DFT results

Calculations on Ca2NiN2 [I4/mmm] with r2SCAN yield a vibrational entropy at 50 K of 4.5 J/(mol K), a vibrational entropy at 100 K of 25.0 J/(mol K), a vibrational entropy at 200 K of 72.0 J/(mol K), a vibrational entropy at 298 K of 110.0 J/(mol K), a vibrational entropy at 600 K of 187.5 J/(mol K) and a vibrational entropy at 1000 K of 249.0 J/(mol K).

Calculations on hexagonal yttrium monoselenide (YSe) [P-6m2] with r2SCAN yield an energy above the convex hull of 40 meV atom⁻¹, an E_coh per atom of 5.29 eV atom⁻¹, a density of states at the Fermi energy of 0.25 per eV per atom, a bare Sommerfeld coefficient of 1.18 mJ/(mol K²) and a density of 5.67 g cm⁻³.

Calculations on tetragonal CrGa [P4/nmm] with PBEsol+DMFT yield a Sommerfeld coefficient γ of 2.956 mJ/(mol K²).

With LDA, we obtain for cubic MgZrIrIn [F-43m] a lowest optical-branch frequency at the BZ center (negative for an imaginary mode) of 134.6 cm^-1, a mean electronic dielectric constant ε_∞ of 20.09, a mean linear thermal expansivity at 300 K of 9.733 ppm/°C, a Grüneisen coefficient at a temperature of 300 K of 1.977, an isobaric heat capacity C_p at T = 300 K of 94.76 J/(mol K) and an absolute entropy at 298.15 K of 133.08 J/(mol K).

Calculations on rhombohedral Ba2AgAs [R-3m] with r2SCAN yield a lowest optical-branch frequency at the BZ center (negative for an imaginary mode) of 54.75 cm^-1, a mean linear thermal expansivity at 300 K of 15.54 ppm/°C, a Grüneisen coefficient at a temperature of 300 K of 0.988, an isobaric heat capacity C_p at T = 300 K of 99.72 J/(mol K) and an absolute entropy at 298.15 K of 207.88 J/(mol K).

Calculations on tetragonal Ru4Ga3Sn [P4/mmm] with r2SCAN yield an energy above the convex hull of 25 meV atom⁻¹, an E_coh per atom of 4.87 eV atom⁻¹, a density of states at the Fermi energy of 0.78 per eV per atom, a bare Sommerfeld coefficient of 14.72 mJ/(mol K²), a density of 10.68 g cm⁻³ and an energy of formation including the spin-orbit interaction of -0.251 eV atom⁻¹.

Calculations on Cu5NiSe8 [F-43m] with PBEsol+DMFT yield a Sommerfeld coefficient γ of 31.15 mJ/(mol K²).

With PBEsol+DMFT, we obtain for hexagonal Pd2AsTe [P-6m2] a Sommerfeld coefficient γ of 4.556 mJ/(mol K²).

Calculations on hexagonal scandium monosulfide (ScS) [P63/mmc] with r2SCAN yield an absolute entropy at 298.15 K of 50.08 J/(mol K).

With PBEsol+DMFT, we obtain for the tetragonal V5MoFe4(110) surface [P4/mmm] (4.1 Å thick film) a Sommerfeld coefficient γ of 58.85 mJ/(mol K²).

With PBEsol+DMFT, we obtain for Co5PdAl6 [Cmmm] (+1.5% uniaxial strain along [010], other dimensions held) a Sommerfeld coefficient γ of 35.80 mJ/(mol K²).

Calculations on orthorhombic Rb2Tl2Cl5 [Ima2] with r2SCAN+rVV10 yield an energy above the convex hull of 98 meV atom⁻¹, an E_coh per atom of 3.01 eV atom⁻¹, a density of states at the Fermi energy of 0.11 per eV per atom, a bare Sommerfeld coefficient of 2.43 mJ/(mol K²), a density of 3.95 g cm⁻³ and an energy of formation including the spin-orbit interaction of -1.543 eV atom⁻¹.

Calculations on YHf2In4 [I4/mmm] with r2SCAN yield an energy above the convex hull of 20 meV atom⁻¹, an E_coh per atom of 4.16 eV atom⁻¹, a density of states at the Fermi energy of 0.43 per eV per atom, a bare Sommerfeld coefficient of 7.07 mJ/(mol K²), a density of 9.14 g cm⁻³ and an energy of formation including the spin-orbit interaction of -0.385 eV atom⁻¹.

With r2SCAN, we obtain for trigonal InZrS2 [P-3m1] an energy above the convex hull of 37 meV atom⁻¹, an E_coh per atom of 4.81 eV atom⁻¹, a density of states at the Fermi energy of 0.42 per eV per atom, a bare Sommerfeld coefficient of 3.92 mJ/(mol K²) and a density of 4.80 g cm⁻³.

Calculations on B20 CoGe [P213] with PBEsol+DMFT yield a Sommerfeld coefficient γ of 1.698 mJ/(mol K²).

Calculations on triclinic AgSiF6 [P-1] with r2SCAN yield a vibrational entropy at 50 K of 17.6 J/(mol K), a vibrational entropy at 100 K of 52.0 J/(mol K), a vibrational entropy at 200 K of 117.6 J/(mol K), a vibrational entropy at 298 K of 172.8 J/(mol K), a vibrational entropy at 600 K of 292.8 J/(mol K) and a vibrational entropy at 1000 K of 390.4 J/(mol K).

Calculations on monoclinic Sr5Ca2 [C2/m] with r2SCAN yield an energy above the convex hull of 25 meV atom⁻¹, an E_coh per atom of 1.86 eV atom⁻¹, a density of states at the Fermi energy of 0.90 per eV per atom, a bare Sommerfeld coefficient of 14.84 mJ/(mol K²) and a density of 2.34 g cm⁻³.

Calculations on tetragonal Pd2Au [I4/mmm] with PBEsol+DMFT yield a Sommerfeld coefficient γ of 9.423 mJ/(mol K²).

Calculations on trigonal SrCaAu2As2 [P-3m1] with r2SCAN yield an energy above the convex hull of 0.0 meV atom⁻¹, an E_coh per atom of 3.77 eV atom⁻¹, a density of states at the Fermi energy of 0.03 per eV per atom, a bare Sommerfeld coefficient of 0.48 mJ/(mol K²), a density of 7.90 g cm⁻³ and an energy of formation including the spin-orbit interaction of -1.035 eV atom⁻¹.

With r2SCAN, we obtain for hexagonal ScPtGe [P-62m] an energy above the convex hull of 48 meV atom⁻¹, an E_coh per atom of 5.63 eV atom⁻¹, a density of states at the Fermi energy of 0.27 per eV per atom, a bare Sommerfeld coefficient of 1.92 mJ/(mol K²), a density of 9.99 g cm⁻³ and an energy of formation including the spin-orbit interaction of -1.094 eV atom⁻¹.

Calculations on hexagonal Ti6Al2Ge [P-62m] with r2SCAN yield an energy above the convex hull of 51 meV atom⁻¹, an E_coh per atom of 4.76 eV atom⁻¹, a density of states at the Fermi energy of 0.76 per eV per atom, a bare Sommerfeld coefficient of 16.11 mJ/(mol K²) and a density of 4.55 g cm⁻³.

Calculations on tetragonal La2Au4Ge3Bi [P-4m2] with r2SCAN yield an energy above the convex hull of 55 meV atom⁻¹, an E_coh per atom of 4.13 eV atom⁻¹, a density of states at the Fermi energy of 0.34 per eV per atom, a bare Sommerfeld coefficient of 8.1 mJ/(mol K²), a density of 10.94 g cm⁻³ and an energy of formation including the spin-orbit interaction of -0.590 eV atom⁻¹.

Calculations on Cu3Au-type VPt3 with r2SCAN yield a gravimetric heat capacity (T = 300 K) of 0.157 kJ/(kg K) and a C_el of 2.8 J/(mol K).

Calculations on tetragonal Pd5Cu4Ga [P4/mmm] with r2SCAN yield an energy above the convex hull of 43 meV atom⁻¹, an E_coh per atom of 4.16 eV atom⁻¹, a density of states at the Fermi energy of 0.25 per eV per atom, a bare Sommerfeld coefficient of 5.8 mJ/(mol K²) and a density of 10.6 g cm⁻³.

With PBEsol+DMFT, we obtain for monoclinic MoNAs [C2/m] a Sommerfeld coefficient γ of 3.492 mJ/(mol K²).

With r2SCAN, we obtain for monoclinic Ba8Pd2In3 [C2/m] an energy above the convex hull of 97 meV atom⁻¹, an E_coh per atom of 2.84 eV atom⁻¹, a density of states at the Fermi energy of 0.77 per eV per atom, a bare Sommerfeld coefficient of 23.5 mJ/(mol K²) and a density of 5.12 g cm⁻³.

With r2SCAN, harmonic, at constant volume, we obtain for trigonal LiSbTeO6 [P-31c] (element: Li) a harmonic heat capacity C_V at 298 K (r2SCAN) of 162.9 J/(mol K).

With PBEsol+DMFT, we obtain for TaV2 [Cmmm] (+0.8% uniaxial strain along [100]) a Sommerfeld coefficient γ of 15.585 mJ/(mol K²).

With r2SCAN, we obtain for rhombohedral lithium aluminum hexahydride (Li3AlH6) [R-3] a heat capacity at constant volume (50 K) of 7 J/(mol K), a heat capacity at constant volume (100 K) of 35 J/(mol K), a heat capacity at constant volume (200 K) of 84 J/(mol K), a heat capacity at constant volume (298 K) of 119 J/(mol K), a heat capacity at constant volume (600 K) of 186 J/(mol K) and a heat capacity at constant volume (1000 K) of 221 J/(mol K).

With PBEsol+DMFT, we obtain for monoclinic MoVPt2Se8 [P2] a Sommerfeld coefficient γ of 20.48 mJ/(mol K²).

With PET-OMAD-S (machine-learned potential), we obtain for tetragonal In4P2AsSb [P-4m2] a lowest optical-branch frequency at the BZ center (negative for an imaginary mode) of 39.75 cm^-1, a mean linear thermal expansivity at 300 K of 4.094 ppm/°C, a Grüneisen coefficient at a temperature of 300 K of 0.481, an isobaric heat capacity C_p at T = 300 K of 187.44 J/(mol K) and an absolute entropy at 298.15 K of 298.64 J/(mol K).

Calculations on orthorhombic Co5Ga3 [Cmmm] with r2SCAN yield an energy above the convex hull of 4 meV atom⁻¹, an E_coh per atom of 4.16 eV atom⁻¹, a density of states at the Fermi energy of 0.27 per eV per atom, a bare Sommerfeld coefficient of 5.04 mJ/(mol K²) and a density of 9.03 g cm⁻³.